First-principles data

r2SCAN gives MnB4 in P42/nmc, No. 137 a unit cell volume (10 atoms) of 70.90 Å³.
AM05 predicts that HfTi2NbN4 in P2/m, No. 10 has a unit cell volume of 81.27 Å³, a number of atoms in the cell of 8 and a volume per atom of 10.16 Å³.
r2SCAN+rVV10 gives Sc5SnBi4 in I4/m, No. 87 a unit cell volume (20 atoms) of 529.8 Å³ and a volume per atom of 26.49 Å³.
PBE+D3(BJ) gives ε-InSe a unit cell volume (Z = 4) of 232.2 Å³.
r2SCAN+rVV10 gives KAuThTe3 in Cmcm a unit cell volume (Z = 4) of 791.8 Å³.
r2SCAN predicts that Mo6C2AsP in Amm2, No. 38 has a unit cell volume (Z = 2) of 264.2 Å³ and a volume per atom of 13.21 Å³.
MACE-MPA-0 (a learned potential that was trained on PBE), at its own relaxed structure and not DFT's gives rhombohedral Bi2Te3 in R-3m, No. 166 a unit cell volume (hexagonal axes) of 543.0 Å³ and a number of atoms in the cell of 15.
r2SCAN+rVV10 predicts that Ti3S4Te2 in P-3m1, No. 164 has a unit cell volume (Z = 1) of 197.7 Å³.